Q: What does HSE06 give for monoclinic AgNOF$_4$ (P2$_1$/c, no. 14)?
A: The net magnetic moment is 0.00 μB/atom.

Task: estimate the r²SCAN+U result for rhombohedral TaVF$_6$ (R-3m, no. 166).
Answer: net magnetic moment 0.25 μB/atom

Q: What does r2SCAN give for V6Cr5Rh (Immm)?
A: The net magnetic moment is 0.16 μB/atom.

Task: estimate the r2SCAN result for tetragonal YbC$_2$ (ytterbium dicarbide) (I4/mmm, no. 139).
Answer: net magnetic moment 0.08 μB/atom

Task: estimate the r²SCAN+U result for triclinic Mg$_2$ScMoO$_6$ (P1, no. 1).
Answer: net magnetic moment 0.00 μB/atom

Q: What does r2SCAN give for monoclinic Sc$_2$MoO$_6$ (Pc, no. 7)?
A: The net magnetic moment is 0.00 μB/atom.

Task: estimate the HSE12 result for orthorhombic IrCo$_6$Pt$_5$ (Cmmm, no. 65).
Answer: net magnetic moment 1.36 μB/atom

Task: estimate the r²SCANh result for tetragonal LiBeAs (P4/nmm, no. 129).
Answer: net magnetic moment 0.00 μB/atom

Task: estimate the r2SCAN result for monoclinic Y$_2$Al$_3$Si$_2$ (C2/m, no. 12).
Answer: net magnetic moment 0.00 μB/atom

Task: estimate the PBEsol result for the (100) surface of KNa2CrO4 (I-42m) (11.5 Å film).
Answer: net magnetic moment 0.12 μB/atom

Task: estimate the HSE06 result for rhombohedral Au$_2$RuBr$_6$ (R-3, no. 148).
Answer: net magnetic moment 0.22 μB/atom

Q: What does r2SCAN give for scheelite gadolinium niobate?
A: The net magnetic moment is 0.00 μB/atom.

Task: estimate the r²SCAN+rVV10 result for monoclinic AgHf$_2$Se$_4$ (C2/c, no. 15).
Answer: net magnetic moment 0.00 μB/atom

Task: estimate the r²SCAN+rVV10 result for monoclinic SrCe$_2$PuAs$_4$ (P2/m, no. 10).
Answer: net magnetic moment 0.53 μB/atom

Task: estimate the r2SCAN result for monoclinic Fe$_4$Co (C2/m, no. 12).
Answer: net magnetic moment 2.49 μB/atom

Q: What does r2SCAN give for rhombohedral Ra$_3$Tc$_2$O$_8$ (R-3m, no. 166)?
A: The net magnetic moment is 0.00 μB/atom.

Task: estimate the HISS result for hexagonal NpAlGa (P6/mmm, no. 191) (+3.6% (0001) biaxial strain, out-of-plane dimension fixed).
Answer: net magnetic moment 1.40 μB/atom

Task: estimate the r2SCAN result for Pd2Au (C2/c) (remark: the magnetic order is undecided).
Answer: net magnetic moment 0.11 μB/atom

Q: What does PBEsol give for monoclinic Fe$_2$Pd$_2$Ni$_3$ (C2/m, no. 12) (+1.6% (001) biaxial strain, out-of-plane dimension fixed)?
A: The net magnetic moment is 1.19 μB/atom.

Task: estimate the r2SCAN result for triclinic KAg$_2$GeF$_8$ (P-1, no. 2).
Answer: net magnetic moment 0.00 μB/atom

Task: estimate the r2SCAN result for WGe2 (Pnma).
Answer: net magnetic moment 0.00 μB/atom

Q: What does r2SCAN give for monoclinic Sr$_2$Ga$_2$Te$_5$ (Cc, no. 9)?
A: The net magnetic moment is 0.00 μB/atom.

Q: What does r2SCAN give for tetragonal Na$_4$RhO$_4$ (I4/m, no. 87)?
A: The net magnetic moment is 0.00 μB/atom.

Q: What does PBE0 give for manganocolumbite (manganese niobate) (remark: in its own antiferromagnetic order)?
A: The net magnetic moment is 0.00 μB/atom.

Q: What does r2SCAN give for Fe3Pd (Fm-3m)?
A: The net magnetic moment is 2.31 μB/atom.

Q: What does r2SCAN give for NaPu2F8 (P-1, #2)?
A: The net magnetic moment is 0.82 μB/atom.

Q: What does r²SCAN+U give for orthorhombic Cs$_6$Ni$_5$F$_{16}$ (Cmce, no. 64)?
A: The net magnetic moment is 0.00 μB/atom.

Task: estimate the r2SCAN result for triclinic TlCu$_2$(SeO$_3$)$_2$ (P-1, no. 2).
Answer: net magnetic moment 0.09 μB/atom

Task: estimate the r2SCAN result for hexagonal Mo$_2$N (dimolybdenum nitride) (P6$_3$/mmc, no. 194).
Answer: net magnetic moment 0.00 μB/atom

Task: estimate the r²SCAN+rVV10 result for tetragonal Ca$_3$CdO$_4$ (P4/nmm, no. 129).
Answer: net magnetic moment 0.00 μB/atom

Task: estimate the r2SCAN result for tetragonal Cd$_2$AuAlS$_4$ (I-42m, no. 121).
Answer: net magnetic moment 0.00 μB/atom

Task: estimate the r²SCAN+rVV10 result for monoclinic Na$_{15}$Sn$_4$ReO$_{18}$F$_2$ (P2, no. 3).
Answer: net magnetic moment 0.00 μB/atom